{"compound": "AlAs4BGaIn", "space_group": "#6", "method": "r²SCAN", "volume of the conventional unit cell [Å³]": 172.7, "number of formula units Z": 1, "volume per atom [Å³]": 21.59}
{"compound": "NbO8TiV2", "space_group": "#6", "method": "PET-OMat-S (machine-learned potential)", "remark": "doubtful: it relaxed to a cell whose proportions differ from the given one's by over 8%", "volume of the conventional unit cell (Z = 1) [Å³]": 214.9}
{"compound": "Li4NF", "space_group": "R-3m", "method": "HSE06", "volume of the conventional unit cell (hexagonal axes, Z = 3) [Å³]": 178.0}
{"compound": "WSSe", "space_group": "R3m", "method": "rev-vdW-DF2", "volume of the conventional unit cell (hexagonal axes) [Å³]": 172.8, "number of atoms in the cell": 9}
{"compound": "Sr2CuIrO6", "space_group": "I4/m", "method": "r2SCAN+U", "volume of the conventional unit cell [Å³]": 246.0, "number of atoms in the cell": 20}
{"compound": "FeIr7", "space_group": "#225", "method": "r²SCAN", "volume of the conventional unit cell (32 atoms) [Å³]": 449.0}
{"compound": "NVZr", "space_group": "#129", "method": "r²SCAN", "volume of the conventional unit cell [Å³]": 76.44, "number of formula units Z": 2, "volume per atom [Å³]": 12.74}
{"compound": "As3CsMg2Zn2", "space_group": "#47", "method": "r²SCAN", "volume of the conventional unit cell [Å³]": 200.2, "number of atoms in the cell": 8}
{"compound": "Al8Au3Ni", "space_group": "#221", "method": "HSE06", "volume of the conventional unit cell [Å³]": 208.2, "number of formula units Z": 1, "volume per atom [Å³]": 17.35}
{"compound": "PRh4Zn3", "space_group": "#139", "method": "PBEsol", "volume of the conventional unit cell [Å³]": 205.7, "number of formula units Z": 2}
{"compound": "BrMg2P", "space_group": "#160", "method": "SevenNet-0 (machine-learned potential)", "volume of the conventional unit cell (hexagonal axes) [Å³]": 329.2, "number of formula units Z": 3}
{"compound": "RuPtGeSi", "space_group": "P21", "method": "MACE-MPA-0+D3(BJ) (machine-learned potential)", "volume of the conventional unit cell (8 atoms) [Å³]": 110.7}
{"compound": "CaCdBr4", "space_group": "C2/m", "method": "r2SCAN+rVV10", "volume of the conventional unit cell (12 atoms) [Å³]": 364.8}
{"compound": "Hg2PBr", "space_group": "R3m", "method": "PBE+D3(BJ)", "volume of the conventional unit cell (hexagonal axes) [Å³]": 357.8, "number of atoms in the cell": 12, "volume per atom [Å³]": 29.81}
{"compound": "AgCu4Sc", "space_group": "#216", "method": "r²SCAN", "volume of the conventional unit cell (Z = 4) [Å³]": 332.6}
{"compound": "C23H25NO4", "space_group": "#2", "method": "PET-MAD-S 1.6+D3(BJ) (machine-learned potential)", "volume of the conventional unit cell [Å³]": 988.0, "number of formula units Z": 2}
{"compound": "Si5Sn", "space_group": "#156", "method": "PBEsol", "volume of the conventional unit cell (Z = 1) [Å³]": 133.1}
{"compound": "CdMg2S3SeZn", "space_group": "#123", "method": "rMS-RPBEl", "volume of the conventional unit cell [Å³]": 154.2, "number of atoms in the cell": 8}
{"compound": "Ag3Rh", "space_group": "#187", "method": "PBEsol", "volume of the conventional unit cell (4 atoms) [Å³]": 63.07}
{"compound": "Ti2NbVO8", "space_group": "C222", "method": "PET-OMat-S (machine-learned potential)", "volume of the conventional unit cell (24 atoms) [Å³]": 297.0}
{"compound": "P4Si3", "space_group": "#121", "method": "LAK", "volume of the conventional unit cell [Å³]": 274.7, "number of atoms in the cell": 14, "volume per atom [Å³]": 19.62}
{"compound": "Ir", "method": "vdW-DF3-opt2", "volume of the conventional unit cell (4 atoms) [Å³]": 57.20, "volume per atom [Å³]": 14.30}
{"compound": "ZrCuSiAs-type AsLaOZn", "space_group": "#129", "method": "HSE06", "volume of the conventional unit cell (Z = 2) [Å³]": 153.0}
{"compound": "HfAl2", "space_group": "P6/mmm", "method": "PBEsol", "volume of the conventional unit cell [Å³]": 51.81, "number of atoms in the cell": 3}